r²SCAN+rVV10 predicts that Nb2TaB6 [P6/mmm, no. 191] has a cell volume V of 82.44 Å³ and a number of formula units Z of 1.

r²SCAN+rVV10 predicts that tin diselenide [P21/c, no. 14] has a conventional cell volume (48 atoms) of 1596 Å³.